DFT results

Task: estimate the r2SCAN result for La2 Mg1 O2 Se2 (No. 72).
Answer: bulk modulus 54 GPa

Q: What does r2SCAN with HSE06 band edges give for a native oxygen interstitial in calcite-type MgCO3 (remark: further charges may be stable)?
A: The transition level above valence band (+1/0) is 1.03 eV, the transition level below conduction band (+1/0) is 6.14 eV, the transition level above valence band (0/-2) is 3.65 eV and the transition level below conduction band (0/-2) is 3.51 eV.

Task: estimate the HSE06 result for BaCuO2(O2) (P-1).
Answer: sizes of the largest moments within atomic spheres (O) 0.35 μB

Q: What does r2SCAN give for Pd2 Te1 (No. 139)?
A: The field gradient Vzz (Pd) is -1.18 ×10²¹ V/m², the field gradient's asymmetry (Pd) is 0.00, the quadrupole coupling size (Pd) is 18.8 MHz, the highest NQR line (Pd) is 5.63 MHz, the field gradient Vzz (Te) is -5.63 ×10²¹ V/m² and the field gradient's asymmetry (Te) is 0.00.

Q: What does r2SCAN give for Ti7Co3 (P63mc)?
A: The colour CIELAB (L*) is 80, the colour CIELAB (a*) is 3, the colour CIELAB (b*) is 1 and the colour CIELAB (C*) is 3.

Q: What does r2SCAN with HSE06 band edges give for a native aluminum interstitial in CuAu-ordered CuAlS2?
A: The transition level above valence band (+1/0) is 2.17 eV and the transition level below conduction band (+1/0) is 0.58 eV.

Task: estimate the r2SCAN result for As1 Co4 O4 P3 (No. 8).
Answer: volume 10.9 Å³ per atom

Q: What does r2SCAN give for Al4 Ni1 Pt3 Sr2 (No. 115)?
A: The states at the Fermi level is 0.49 per eV per atom.

Task: estimate the r2SCAN result for a neutral oxygen monovacancy in scheelite-type RbReO4 (O-rich).
Answer: unrelaxed formation energy 4.68 eV and change of net moment 0.0 μB

Q: What does r2SCAN+U give for Ba3 Br4 Eu1 F4 (No. 99)?
A: The mean spins with what they induce (Eu) is 6.98 μB.

Q: What does r2SCAN+D4 give for Zr3Te2 (I4/mmm)?
A: The net magnetic moment is 0.00 μB per atom.

Task: estimate the r2SCAN+U result for SrMn2F6 (C2/m).
Answer: formation energy -3.35 eV per atom

Q: What does r2SCAN give for SrBi2Nb2O9 (Cmc21)?
A: The highest polar longitudinal frequency is 885 cm-1.

Q: What does r2SCAN give for Pd1 Sc2 Zn16 (No. 160)?
A: The width of hyperbolic range is 0.00 eV and the mean interband ε2 from 800 to 2500 nm is 50.

Task: estimate the r2SCAN+SOC result for Fe1 P1 Te1 (No. 14) (remark: The undoped crystal's own electrons and holes change the coefficient by 10 μV/K or more up to 10¹⁹ per cm³ at 900 K, and the second set's often at heavier doping and lower temperature too. Those values, of which some even have their sign reversed, hang on the gap, and on giving electrons and holes the same relaxation time. r2SCAN usually makes a gap too narrow).
Answer: undoped conductivity over relaxation time (600 K) 0.00075 ×10¹⁸ per Ω m s and undoped conductivity over relaxation time (900 K) 0.038 ×10¹⁸ per Ω m s

Task: estimate the r2SCAN result for calcium hopping between interstitial positions in bixbyite Sc2O3 (2+ charge state).
Answer: migration barrier (in all three dimensions) 2.29 eV

Q: What does PBEsol give for LuNbO4 (C2/m)?
A: The highest zone-centre vibration of the computed cell is 847.2 cm⁻¹.

Task: estimate the r2SCAN+rVV10 result for La6 Sb2 Se1 Te3 (No. 12).
Answer: electrons per atom (filled shells, Sb 5p) 3.7, band centre from the Fermi level (filled shells, Sb 5p) -2.51 eV, electrons per atom (filled shells, Te 5s) 1.6, band centre from the Fermi level (filled shells, Te 5s) -12.12 eV, electrons per atom (filled shells, Te 5p) 4.4 and band centre from the Fermi level (filled shells, Te 5p) -3.87 eV

Q: What does r2SCAN give for Ca3 Pt2 Si4 (No. 12)?
A: The interband ε2 (0.5 eV) is 41, the interband ε2 (0.75 eV) is 30, the interband ε2 (1 eV) is 23, the interband ε2 (1.25 eV) is 20, the interband ε2 (1.5 eV) is 17 and the interband ε2 (2 eV) is 12.

Q: What does r2SCAN+rVV10 give for Ga2 Po5 (No. 87)?
A: The volume is 34.0 Å³ per atom.

Task: estimate the r2SCAN result for C15 Ce12 Re5 (No. 189).
Answer: net magnetic moment 0.33 μB per atom

Task: estimate the HSE06+SOC result for conduction-band electrons in Ca1 Cu1 Sc1 Se1 Te2 (No. 63).
Answer: highest power factor over relaxation time (300 K) 3.4 ×10¹⁰ W/(m K² s), highest power factor over relaxation time (600 K) 11 ×10¹⁰ W/(m K² s) and highest power factor over relaxation time (900 K) 20 ×10¹⁰ W/(m K² s)

Q: What does r2SCAN give for Fe1 Nb1 V2 (No. 123) (remark: doubtful; without LO-TO splitting)?
A: The highest zone-center phonon frequency is 274 cm⁻¹.

Q: What does r2SCAN give for Ag1 Na5 S7 Si2 (No. 15)?
A: The energy above hull is 0.0 meV/atom, the cohesive energy is 3.67 eV/atom and the density is 2.57 g/cm³.